First-principles data

## ordered In0.75Al0.25As (331) [#215]
r²SCAN+rVV10 results
remark: may be polar
surface energy γ: 0.94 J/m²

## uranium oxysulfide (UOS) [#129], (100) face, t_film = 7.5 Å
GGA-PBEsol results
surface energy γ: 1.01 J/m²

## RhSbAs (001) [#14]
r²SCAN results
surface energy γ: 1.10 J/m²

## monoclinic ScSr2SbO6 (110)
r²SCAN results
remark: perhaps lowered by a distortion
surface energy γ: 1.35 J/m²

## Heusler GaZrNi2 (110) [#225], ISPIN = 1
r²SCAN results
surface energy γ: 1.66 J/m²

## Co5Ba5O14 (11-20) [#164]
r²SCAN results
surface energy γ: 0.91 J/m²

## NiK2H5 (101) [#123]
r²SCAN results
surface energy γ: 0.24 J/m²

## beta-Ge3N4 [P63/m], (21-30) surface
r²SCAN results
surface energy γ: 2.02 J/m²

## MoTi2Si (110) [#40]
r²SCAN results
surface energy γ: 2.07 J/m²

## Y2HfP3 [I4/mmm], (100) surface, 11.6 Å film
HSE results
remark: doubtful: it includes the strain energy of another functional's geometry
surface energy γ: 1.51 J/m²

## SnFeHf (331) [#216]
r²SCAN results
surface energy γ: 1.68 J/m²

## silicon ditelluride (SiTe2) [#122], (213) face
r²SCAN results
remark: may be polar
surface energy γ: 0.43 J/m²

## FeMn4Ge3 (10-12) [#162]
r²SCAN results
surface energy γ: 1.28 J/m²

## FeGa2P3O12 (10-1) [#5], O termination above O and GaPO2
r²SCAN+U results
surface energy γ: 0.73 J/m²

## CuCoO2 [P63/mmc], (10-10) surface, no spin
r²SCAN+U results
surface energy γ: 1.43 J/m²

## Cs2Te3 [Cmc21], (111) surface
r²SCAN results
surface energy γ: 0.16 J/m²